Simulation summary

Q: What does r²SCAN+rVV10 give for Bi3Te2S2 [C2/m]?
A: The formation enthalpy is -0.20 eV/atom.

Task: estimate the r²SCAN+D4 result for Ge5Te6 [R-3m].
Answer: net magnetization 0.00 μ_B/atom

Task: estimate the r²SCAN result for ZrSi2-type hafnium disilicide.
Answer: formation enthalpy -0.56 eV/atom

Task: estimate the r²SCAN result for Cr3S4-type FeTi2S4 [C2/m].
Answer: Vzz(Fe) 11.5 ×10²¹ V/m², asymmetry parameter η of the Fe EFG tensor 0.44, Vzz(Ti) -2.47 ×10²¹ V/m², asymmetry parameter η of the Ti EFG tensor 0.03, Ti quadrupolar coupling magnitude 14.8 MHz and frequency of the uppermost Ti NQR line 3.16 MHz

Task: estimate the r²SCAN+rVV10 result for monoclinic MoV3S8 [Cm].
Answer: per-axis rms displacement of V atoms from equilibrium at 0 K 0.040 Å, per-axis rms displacement of Mo atoms from equilibrium at 0 K 0.034 Å and per-axis rms displacement of S atoms from equilibrium at 0 K 0.047 Å

Q: What does r²SCAN give for the (100) facet of YAP (yttrium monoaluminate) (top layer 2 O, then Y, from the bulk band edges)?
A: The surface ionization potential is 7.05 eV.

Task: estimate the r²SCAN result for orthorhombic Ga8Pt2Co3 [Cmmm].
Answer: G 54.7 GPa, Young modulus 145 GPa, lateral contraction ratio ν 0.33, mass density 9.65 g/cc and hydrostatic bulk modulus 141 GPa

Task: estimate the r²SCAN result for triclinic ZnP4O11 (zinc ultraphosphate) [P-1].
Answer: formation enthalpy -2.18 eV/atom

Q: What does r²SCAN+rVV10 shifted to the HSE06 gap give for tetragonal ordered Cs0.5Li0.5Cl [P4/nmm]?
A: The optical absorption edge at 1 μm⁻¹ (direct transitions only) is 6.89 eV, the computed onset–gap separation (E_onset − E_gap) is 0.25 eV, the optical absorption edge at 10 μm⁻¹ (direct transitions only) is 7.34 eV, the 589 nm absorption coefficient due to k-conserving transitions is 0.00 per μm and the η_max of an ideal 0.5 μm thick solar cell (direct transitions only) is 0.0 %.

Q: What does r²SCAN give for tetragonal Rh2LaSi2 [P4/nmm]?
A: The plasma frequency ωp is 4.06 eV, the root-mean-square Fermi velocity is 4.21 ×10⁵ m/s, the electrical resistivity times electron MFP is 13.7 ×10⁻¹⁶ Ω m², the ħω_p,min is 2.06 eV, the largest intraband plasma frequency is 4.75 eV and the resistivity–mean free path product along the best axis is 10.2 ×10⁻¹⁶ Ω m².

Task: estimate the r²SCAN result for the 119Sn Mössbauer spectrum of Ba2In6Sn3 [P-62m].
Answer: chemical isomer shift of tin relative to SnO2 or CaSnO3 2.35 mm/s, quadrupole splitting ΔEQ of Sn -1.04 mm/s, Vzz(Sn) 11.2 ×10²¹ V/m² and asymmetry parameter η of the Sn EFG tensor 0.89

Task: estimate the HSE12 result for Cd3Hg2Se5 [I-4m2] (-2% uniaxial strain along [100]).
Answer: computed band gap 0.93 eV

Task: estimate the r²SCAN+D3(BJ) result for hexagonal PdMgO3 [P6322].
Answer: softest optical mode frequency at q = 0 (negative if unstable) 175.4 1/cm, average high-frequency dielectric constant 5.940 and polarization-averaged long-wavelength refractive index 2.437

Task: estimate the r²SCAN result for monoclinic VK3O3S [P21/m].
Answer: phonon contribution to the Helmholtz free energy (T = 50 K) 49 meV atom⁻¹, phonon contribution to the Helmholtz free energy (T = 100 K) 45 meV atom⁻¹, phonon contribution to the Helmholtz free energy (T = 200 K) 28 meV atom⁻¹, phonon contribution to the Helmholtz free energy (T = 298 K) 1 meV atom⁻¹, phonon contribution to the Helmholtz free energy (T = 600 K) -120 meV atom⁻¹ and phonon contribution to the Helmholtz free energy (T = 1000 K) -338 meV atom⁻¹

Task: estimate the HSE06 result for trigonal RhCdTlF6 [P312].
Answer: softest optical mode frequency at q = 0 (negative if unstable) 47.71 1/cm

Q: What does r²SCAN give for tetragonal Zn2Mn [I41/amd]?
A: The interband ε2 at 3 eV is 12 and the interband ε2 at 5 eV is 8.7.